Simulation summary

## GeS4Sb4 in #164
r²SCAN+rVV10 results
unit-cell volume (9 atoms): 230.0 Å³

## CrRu4 in I4/m
DFT (PBEsol) results
unit-cell volume: 130.2 Å³
number of atoms in the cell: 10

## Cd2O7Sb2 in #12
SevenNet-0 (machine-learned potential) results
unit-cell volume (22 atoms): 360.1 Å³

## Al5As2GaIn6P10 in #1
PET-OMAD-S (machine-learned potential) results
unit-cell volume (24 atoms): 555.4 Å³
volume per atom: 23.14 Å³

## Sb3SeZr5 in #193
r2SCAN meta-GGA results
unit-cell volume: 387.7 Å³
number of atoms in the cell: 18

## A15 V3Au in Pm-3n
MS-PBEl results
unit-cell volume: 113.3 Å³
number of atoms in the cell: 8

## CeK4La3S8 in #166
r²SCAN+rVV10 results
unit-cell volume (hexagonal axes, Z = 3): 1368 Å³

## Ti3VC2N2 in R-3m
r2SCAN meta-GGA results
unit-cell volume (hexagonal axes, Z = 3): 229.5 Å³
volume per atom: 9.564 Å³